Computed values

## Mg6IrBi2 (P-62m), 193Ir Mössbauer spectrum
DFT (r2SCAN) results
Ir isomer shift relative to Ir metal: 0.74 mm/s

## ordered Ba1.5Ca0.5TcN3 (P-3m1, no. 164)
hybrid DFT (HSE06) results
calculated Eg^dir: 2.07 eV
calculated band gap with SOC: 1.98 eV

## barium uranium neptunium oxide Ba3U2NpO9 (P-3m1, no. 164)
r²SCAN+U results
cell volume per atom: 17.7 A^3/atom

## cesium thallium uranium chloride CsTl2UCl6 (R3, no. 146)
r²SCAN+U results
depth of the other spin channel's band edge below the valence band maximum: 2.44 eV
energy of the other spin channel's band edge above the conduction band minimum: 0.04 eV

## lanthanum palladium rhodium oxide LaPd3Rh4O12 (Im-3, no. 204)
DFT (r2SCAN) results
cell volume per atom: 10.8 A^3/atom

## intermetallic AuCu (Pmma, no. 51), Cd_Au, 1/16 substitution
PET-OMat-S (machine-learned potential) results
substitution energy E_sub: 0.13 eV

## Rb2LiNbSe4 (Fddd)
r²SCAN+rVV10 shifted to the HSE06 gap results
calculated onset energy in excess of the band gap Eg: 0.11 eV
optical absorption edge at 10 μm⁻¹ (direct transitions only): 2.89 eV
linear absorption coefficient (direct transitions, 589 nm): 0.00 per μm
ideal solar cell efficiency for a 0.5 μm thick absorber with direct absorption only: 10.6 %

## Cu(001)/B-terminated ZrB2(0001) (aluminium diboride type)
r²SCAN+rVV10 results
W_sep: 4.22 J m⁻²
work of adhesion Wad (at most 2γ_metal): 4.04 J m⁻²
angle of contact: 0 degrees
interface distance d_int: 1.78 angstrom

## Mg3Al2Si3O12 garnet
DFT (r2SCAN) results
valence-band separation Ev1 − Ev2: 0.00 eV

## Fm-3m Pd(111) with a P3_121 GeO2(10-10) overlayer
r²SCAN+rVV10 results
remark: this method missed its lab check
bulk-crystal DC dielectric constant of the film material in the thickness direction: 6.02
bulk electronic dielectric constant of the film material normal to the interface: 2.99

## Rb2UNpSe6 (Fm-3m)
r²SCAN+rVV10 results
average QTAIM charge of Rb: 0.84 e
average QTAIM charge of U: 1.99 e
average QTAIM charge of Np: 1.87 e
average QTAIM charge of Se: -0.93 e

## amorphous Si4O5N2, Sn on Si's site, mean over sites, Fermi level at the valence band's top, against grey Sn and Si
DFT (r2SCAN) results
remark: the same calculation in HSE06 failed its lab check in oxides; a learned potential made the glass
formation energy in charge state +1: 4.78 eV
formation energy in charge state 0: 4.43 eV
formation energy in charge state -1: 7.12 eV
formation energy in charge state -2: 9.67 eV

## C12H12DyNaO12 (C222_1, no. 20)
r²SCAN+rVV10 results
electron m* (∥ c): 1.9 m₀
electron effective mass me* along the a direction: 3.1 m₀

## yttrium indium telluride YIn3Te4 (R-3m, no. 166)
r²SCAN+rVV10 results
L* (CIELAB colour): 71
redness (a*): -2
yellowness (b*): -7
chroma in the CIE L*a*b* colour space: 8

## intermetallic La7Pd2Zn (P4/mbm, no. 127)
DFT (r2SCAN) results
energy above the hull (EAH): 0.0 meV atom⁻¹
E_coh per atom: 4.15 eV/atom
crystal density: 6.74 g/cm^3

## Sc4AsSe2S (P2/m, no. 10)
DFT (r2SCAN) results
spectral reflectance R(λ) at 450 nm: 23 %
spectral reflectance R(λ) at 550 nm: 18 %
spectral reflectance R(λ) at 633 nm: 27 %
spectral reflectance R(λ) at 650 nm: 30 %

## C10H14B2CdCl4N2O4 (P-1, no. 2)
hybrid DFT (HSE06) results
calculated Eg^dir: 3.70 eV
calculated band gap with SOC: 3.58 eV

## intermetallic Ba2IrCuAl4 (Amm2, no. 38)
DFT (r2SCAN) results
stiffness coefficient c44: 18.2 GPa
stiffness coefficient c55: 23.8 GPa
stiffness coefficient c66: 56.8 GPa

## intermetallic BaPt (P6_3/mmc, no. 194)
DFT (r2SCAN) results
G-modulus: 19 GPa
Young's modulus E: 51 GPa

## TmLuCu2O2Se2 (P4mm, no. 99)
DFT (r2SCAN) results
average QTAIM charge of Tm: 2.12 e
average QTAIM charge of Lu: 2.13 e
average QTAIM charge of Cu: 0.35 e
average QTAIM charge of O: -1.40 e
average QTAIM charge of Se: -1.07 e

## Pb3Po2I2 (C2/m, no. 12)
hybrid DFT (HSE06) results
calculated E_gap: 1.18 eV

## intermetallic VTc (Pm-3m, no. 221)
DFT (r2SCAN) results
E_form: -0.45 eV/atom

## low-temperature Mn4Al11
DFT (r2SCAN) results
crystal density: 4.02 g/cm^3
decomposition energy (negative if stable): 9 meV atom⁻¹
E_coh per atom: 3.72 eV/atom
density of states at the Fermi level: 0.30 per eV per atom

## uvarovite (Ca3Cr2Si3O12)
hybrid DFT (HSE06) results
m_spin(Cr): 2.47 μB